Within r2SCAN meta-GGA, MnFe2Ga3 intermetallic [Cmmm] is found to have a total magnetic moment of 0.00 μB per formula unit. cobalt arsenide (Co3As) [Pm-3n] was studied in MS-PBEl (remark: another spin order may be lower), where its total magnetic moment equals 4.66 μB per formula unit. Within PBE+U, rubidium potassium nickel oxide (RbKNiO2) [C2/c] is found to have a total magnetic moment of 0.00 μB per formula unit. Within PBEsol+SOC, Co4CuAg intermetallic [P4/mmm] (remark: another spin order may be lower) is found to have a total magnetic moment of 6.35 μB per formula unit. CrAu14In intermetallic [Amm2] was studied in r2SCAN meta-GGA, where its total magnetic moment equals 4.27 μB per formula unit. Within r2SCAN meta-GGA, potassium sodium aluminum arsenide (KNa5AlAs3) [P-1] is found to have a total magnetic moment of 0.00 μB per formula unit. Within r2SCAN meta-GGA, K3NaS2 [Ibam] is found to have a total magnetic moment of 0.00 μB per formula unit. Se1 Te2 Y1 [Cmcm] was studied in vdW-DF3-opt2, where its total magnetic moment equals 0.00 μB per formula unit.